When a neutral Bi interstitial in PtPd3Bi8 [R-3] (24-atom cell) is calculated with GGA-PBEsol (remark: doubtful: the cells may differ in a second way, such as a distortion that only some of them made, so their differences needn't come from the stated change), the density of states within about 0.4 eV of the Fermi level is 0.473 states/eV per atom.
When triclinic Pt6Cu8SnPb [P-1, #2] is calculated with HSE, the density of states within about 0.4 eV of the Fermi level is 0.235 states/eV per atom.
We ran MS-PBEl on Sn substituting for Si in Ti3SiN2 [P63/mmc] (1 in 8) and found that its density of states within about 0.4 eV of the Fermi level is 0.390 states/eV per atom.
We ran r²SCAN on the Cd_Ga defect in orthorhombic Sr2Ni9Ga [Cmmm, #65] (1 in every 4 substituted) and found that its density of states within about 0.4 eV of the Fermi level is 0.988 states/eV per atom, its spin polarisation near the Fermi level is -54.38 %, its net spin moment of the cell is 12.84 μB and its largest spin moment on one atom is 0.626 μB.
We ran vdW-DF2 on the Ge_Fe defect in L12 Fe3Pt [Pm-3m, #221] (1 in every 24 substituted) (remark: doubtful: the cells may differ in a second way, such as a distortion that only some of them made, so their differences needn't come from the stated change) and found that its density of states within about 0.4 eV of the Fermi level is 1.176 states/eV per atom, its spin polarisation near the Fermi level is -36.45 %, its net spin moment of the cell is 61.41 μB and its largest spin moment on one atom is 2.589 μB.
When monoclinic Au5Sn [C2/m, #12] is calculated with N12, the density of states within about 0.4 eV of the Fermi level is 0.319 states/eV per atom.
We ran GGA-PBEsol on Sc2C [Fd-3m] and found that its density of states within about 0.4 eV of the Fermi level is 0.799 states/eV per atom, its shear modulus (Hill average) is 51.21 GPa, its Young's modulus (Hill average) is 128.3 GPa, its elastic constant C11 is 134.4 GPa, its elastic constant C12 is 62.54 GPa and its elastic constant C44 is 64.92 GPa.
When Zr2Pd4ZnAl [P-3m1] is calculated with GGA-PBEsol, the density of states within about 0.4 eV of the Fermi level is 0.580 states/eV per atom.
When the Ag_Pd defect (12-fold site) in tetragonal Pd5InGe [P4/mmm, #123] (1 in every 20 substituted) is calculated with optPBE-vdW, the density of states within about 0.4 eV of the Fermi level is 0.301 states/eV per atom.
We ran r²SCAN on tetragonal La2IrPd [P4/mmm, #123] and found that its density of states within about 0.4 eV of the Fermi level is 0.558 states/eV per atom.
We ran BEEF-vdW on the neutral N_i defect in trigonal Au2Ag7InSn2 [P3m1, #156] (48-atom supercell) and found that its density of states within about 0.4 eV of the Fermi level is 0.290 states/eV per atom.
When orthorhombic Ti3TaC3 [Cmcm, #63] (+1.6% equibiaxial strain in (010), other strain components zero) is calculated with HSEsol+SOC, the density of states within about 0.4 eV of the Fermi level is 0.302 states/eV per atom.